Task: estimate the r²SCAN+rVV10, with HSE06's ε∞ result for CuCrS2 [P63mc, #186].
Answer: static k value 14.0

Task: estimate the r2SCAN result for Cu2InAlSe3S [P1].
Answer: static k value 10.6

Q: What does r2SCAN give for Li3BP2O8 [P-1, #2]?
A: The static k value is 6.5.

Task: estimate the r2SCAN result for BaZrO3 [R-3, #148].
Answer: static k value 15.1
Measurements on BaZrO3 (Pm-3m) find a static permittivity of 40 (ceramic, at 7 GHz).